The Bi<sub>Cd</sub> defect in BiCdS<sub>2</sub>Br (C2/m) (site 2c at 0 0 0.5, in the growth that favours it most) was studied in r2SCAN with HSE06 band edges (remark: further charges may be stable), where its defect formation energy of the +3 charge state for E<sub>F</sub> at the valence band edge equals -0.95 eV, its defect formation energy of the +1 charge state for E<sub>F</sub> at the valence band edge equals -1.49 eV and its defect formation energy of the 0 charge state for E<sub>F</sub> at the valence band edge equals 1.09 eV.

Within r2SCAN with HSE06 band edges, the H<sub>i</sub> defect in caesium hexafluorobismuthate (R-3) (in the growth that favours it most) is found to have a defect formation energy of the +1 charge state for E<sub>F</sub> at the valence band edge of -2.32 eV, a defect formation energy of the 0 charge state for E<sub>F</sub> at the valence band edge of 1.26 eV and a defect formation energy of the -1 charge state for E<sub>F</sub> at the valence band edge of 5.92 eV.

The V<sub>Ba</sub> defect in ordered Ba<sub>1.5</sub>Ca<sub>0.5</sub>Si (Ibam) (site 4a at 0 0 0.25, in the growth that favours it most) was studied in r2SCAN with HSE06 band edges (remark: further charges may be stable), where its defect formation energy of the +2 charge state for E<sub>F</sub> at the valence band edge equals 1.99 eV, its defect formation energy of the -1 charge state for E<sub>F</sub> at the valence band edge equals 1.72 eV and its defect formation energy of the -2 charge state for E<sub>F</sub> at the valence band edge equals 1.81 eV.

Interstitial H in Hg2ZnS3 (Cmc21) (in the growth that favours it most) was studied in r2SCAN with HSE06 band edges, where its defect formation energy of the +1 charge state for E<sub>F</sub> at the valence band edge equals 0.12 eV and its defect formation energy of the 0 charge state for E<sub>F</sub> at the valence band edge equals 1.38 eV.

Within r2SCAN with HSE06 band edges, the C<sub>N</sub> defect in Ti<sub>3</sub>O<sub>3</sub>N<sub>2</sub> (Cmcm) (in equilibrium with the phases into which the crystal would decompose) (remark: further charges may be stable) is found to have a defect formation energy of the +1 charge state for E<sub>F</sub> at the valence band edge of 2.98 eV, a defect formation energy of the 0 charge state for E<sub>F</sub> at the valence band edge of 4.47 eV and a defect formation energy of the -1 charge state for E<sub>F</sub> at the valence band edge of 5.24 eV.

Within r2SCAN+rVV10 with HSE06 band edges, the Mo<sub>W</sub> defect in tungstenite (tungsten(IV) sulfide) (P6<sub>3</sub>/mmc) (in the growth that favours it most) is found to have a defect formation energy of the 0 charge state for E<sub>F</sub> at the valence band edge of -0.03 eV and a defect formation energy of the -1 charge state for E<sub>F</sub> at the valence band edge of 1.91 eV.

The O<sub>i</sub> defect in hafnium tungstate (P2<sub>1</sub>3) (in the growth that favours it most) was studied in r2SCAN with HSE06 band edges, where its defect formation energy of the +2 charge state for E<sub>F</sub> at the valence band edge equals -1.46 eV, its defect formation energy of the +1 charge state for E<sub>F</sub> at the valence band edge equals 0.21 eV, its defect formation energy of the 0 charge state for E<sub>F</sub> at the valence band edge equals 2.22 eV, its defect formation energy of the -1 charge state for E<sub>F</sub> at the valence band edge equals 5.32 eV and its defect formation energy of the -2 charge state for E<sub>F</sub> at the valence band edge equals 7.75 eV.

The N<sub>i</sub> defect in sinoite (disilicon dinitride oxide) (in the growth that favours it most) was studied in r2SCAN with HSE06 band edges, where its defect formation energy of the +1 charge state for E<sub>F</sub> at the valence band edge equals 4.45 eV, its defect formation energy of the 0 charge state for E<sub>F</sub> at the valence band edge equals 5.46 eV, its defect formation energy of the -1 charge state for E<sub>F</sub> at the valence band edge equals 8.81 eV and its defect formation energy of the -2 charge state for E<sub>F</sub> at the valence band edge equals 13.38 eV.

Within r2SCAN with HSE06 band edges, the H<sub>i</sub> defect in Cu<sub>2</sub>MgSiSe<sub>3</sub>S (Cm) (in the growth that favours it most) is found to have a defect formation energy of the +1 charge state for E<sub>F</sub> at the valence band edge of 0.99 eV and a defect formation energy of the -1 charge state for E<sub>F</sub> at the valence band edge of 2.85 eV.

The Cu<sub>i</sub> defect in Mo<sub>2</sub>O<sub>4</sub>(P<sub>2</sub>O<sub>7</sub>) (Pnma) (in the growth that favours it most) was studied in r2SCAN with HSE06 band edges (remark: further charges may be stable), where its defect formation energy of the +2 charge state for E<sub>F</sub> at the valence band edge equals -3.78 eV and its defect formation energy of the +1 charge state for E<sub>F</sub> at the valence band edge equals -1.79 eV.

Within r2SCAN with HSE06 band edges, the F<sub>S</sub> defect in Ga<sub>2</sub>SiS (I-42d) (in the growth that favours it most) is found to have a defect formation energy of the +1 charge state for E<sub>F</sub> at the valence band edge of 0.90 eV, a defect formation energy of the 0 charge state for E<sub>F</sub> at the valence band edge of 2.21 eV and a defect formation energy of the -1 charge state for E<sub>F</sub> at the valence band edge of 2.96 eV.

Within r2SCAN with HSE06 band edges, Y on Sr's site in Sr2(NO3)(OH)3 (P-62m) (in equilibrium with the phases into which the crystal would decompose) (remark: further charges may be stable) is found to have a defect formation energy of the +1 charge state for E<sub>F</sub> at the valence band edge of -1.47 eV.